Sc3Ti6N8 (P-31m); DFT (r2SCAN); mass density: 4.90 g cm⁻³; energy relative to the most stable decomposition products: 9 meV atom⁻¹; E_coh: 6.58 eV/atom; DOS(EF): 0.28 per eV per atom
amorphous As22Sb22Te32Se24; r²SCAN+rVV10 (remark: a learned potential made the glass); ρ: 5.39 g cm⁻³
NiSbBO5 (C2/c); r²SCAN+U; mass density: 5.65 g cm⁻³
ScInS2 (R-3m); DFT (r2SCAN); mass density: 4.10 g cm⁻³; E_coh: 4.58 eV/atom
La4As3S (Cmmm); r²SCAN+rVV10; mass density: 5.94 g cm⁻³; energy relative to the most stable decomposition products: 3 meV atom⁻¹; E_coh: 5.67 eV/atom; DOS(EF): 0.25 per eV per atom
monazite-type CaSeO4 (P21/c); DFT (r2SCAN); mass density: 3.87 g cm⁻³; energy relative to the most stable decomposition products: 8 meV atom⁻¹; E_coh: 4.47 eV/atom [expt.: CaSeO4 (tetragonal, I41/a): density 3.93 g/cm³]
NiInGe (P4/mbm); DFT (r2SCAN); mass density: 8.38 g cm⁻³; energy relative to the most stable decomposition products: 120 meV atom⁻¹; E_coh: 3.71 eV/atom; DOS(EF): 0.46 per eV per atom
sodium antimonate (Ima2), treated as non-magnetic; DFT (r2SCAN); mass density: 3.69 g cm⁻³; E_coh: 3.86 eV/atom [expt.: NaSbO3 (R-3): density 4.8 g/cm³ (powder, commercial grade, about 95% pure)]